MgZr$_{3}$Au$_{2}$NiAl$_{2}$ [Amm2, orthorhombic] by DFT-r2SCAN -> unit cell volume (18 atoms) 325.9 Å³
Sb$_{2}$V$_{2}$P$_{3}$Cl$_{3}$ [Pmm2, orthorhombic] by SevenNet-l3i5 (machine-learned potential) -> unit-cell volume (10 atoms) 229.2 Å³
Ti$_{5}$HgB$_{8}$ [R-3m, rhombohedral] by DFT-r2SCAN -> cell volume V (hexagonal axes, Z = 3) 419.2 Å³
MgGd$_{3}$O [R-3m, rhombohedral] by DFT-PBEsol -> unit cell volume (hexagonal axes) 335.1 Å³, number of atoms in the cell 15
SrAg2AlSe4 [I222] by DFT-PBEsol -> volume of the conventional unit cell (Z = 2) 381.1 Å³
Mg$_{3}$ZnO$_{4}$ [Cmmm, orthorhombic] by DFT-r2SCAN -> volume of the conventional unit cell 150.4 Å³, number of formula units Z 2, volume per atom 9.400 Å³
hexagonal close-packed Lu by DFT-r2SCAN -> unit cell volume 58.36 Å³, number of atoms in the cell 2, volume per atom 29.18 Å³
Li$_{3}$LaO [Cmcm, orthorhombic] by DFT-r2SCAN -> unit cell volume 457.6 Å³, number of formula units Z 4
RbGeI$_{3}$ [P2$_{1}$/m, monoclinic] by PET-OMat-S (machine-learned potential) -> cell volume V (Z = 2) 461.3 Å³
LiPdAl$_{2}$ [Fm-3m, cubic] by PET-OMAD-S (machine-learned potential) -> volume of the conventional unit cell 221.2 Å³, number of formula units Z 4
CoNi [R-3m, rhombohedral] by DFT-PBEsol -> unit-cell volume (hexagonal axes) 62.10 Å³, number of formula units Z 3, volume per atom 10.35 Å³
FeSn5 [I4/mcm] by DFT-r2SCAN -> unit cell volume (24 atoms) 582.9 Å³
HfSi$_{2}$GeO$_{8}$ [Cmmm, orthorhombic] by PET-OMAD-S (machine-learned potential) -> unit cell volume 225.0 Å³, number of formula units Z 2
Cr$_{2}$Ni$_{5}$Rh [I4/mmm, tetragonal] by DFT-r2SCAN (remark: doubtful: the run may have ended in a false, metastable or unconverged electronic or spin state) -> unit-cell volume (16 atoms) 183.9 Å³
Ca$_{2}$Y$_{4}$SO$_{7}$ [R3m, rhombohedral] by DFT-r2SCAN -> cell volume (hexagonal axes) 702.9 Å³, number of formula units Z 3, volume per atom 16.74 Å³
BiB$_{2}$Se$_{6}$ [P4$_{2}$/mnm, tetragonal] by r²SCAN+rVV10 -> unit cell volume (18 atoms) 431.5 Å³
AlCu [R-3m, rhombohedral] by DFT-PBEsol -> cell volume V (hexagonal axes) 79.92 Å³, number of atoms in the cell 6
SrPoF$_{4}$ [I4/mcm, tetragonal] by DFT-r2SCAN -> unit cell volume (24 atoms) 411.8 Å³
TeSbI [P2$_{1}$/m, monoclinic] by SevenNet-l3i5+D3(BJ) (machine-learned potential) -> unit cell volume 214.2 Å³, number of atoms in the cell 6
Se$_{4}$I$_{4}$BrCl$_{3}$ [P1, triclinic] by rVV10 -> cell volume V 429.7 Å³, number of formula units Z 1
InGaPBi [P3m1, trigonal] by DFT-PBEsol -> unit cell volume (4 atoms) 113.2 Å³
VReFe$_{4}$ [F-43m, cubic] by DFT-PBEsol -> unit cell volume 271.4 Å³, number of atoms in the cell 24
Y$_{3}$AlO [Pm-3m, cubic] by WC -> cell volume (Z = 1) 103.1 Å³
RuPtAl [Cmcm, orthorhombic] by DFT-PBEsol -> unit cell volume 168.4 Å³, number of formula units Z 4
MgSO$_{4}$ [Cmcm, orthorhombic] by DFT-r2SCAN -> unit cell volume (Z = 4) 261.7 Å³
K$_{2}$CdCl$_{4}$ [C2/m, monoclinic] by DFT-PBEsol -> unit cell volume (14 atoms) 375.0 Å³
Dy$_{2}$MgS$_{4}$ [Fd-3m, cubic] by DFT-r2SCAN -> cell volume (56 atoms) 1378 Å³, volume per atom 24.60 Å³
CdI2-type FeI$_{2}$ by vdW-DF -> unit cell volume 103.8 Å³, number of formula units Z 1
TmHCl$_{2}$ [P6$_{3}$/mmc, hexagonal] by optB86b-vdW -> conventional cell volume (8 atoms) 149.4 Å³
NaBiTi$_{2}$O$_{6}$ [C2/m, monoclinic] by DFT-PBE -> unit cell volume 315.3 Å³, number of formula units Z 2
Sn4SeSTe2 [Pm] by SCAN+rVV10 -> unit cell volume (8 atoms) 235.1 Å³
BiScO$_{3}$ [R3c, rhombohedral] by DFT-PBEsol -> unit cell volume (hexagonal axes) 405.5 Å³, number of atoms in the cell 30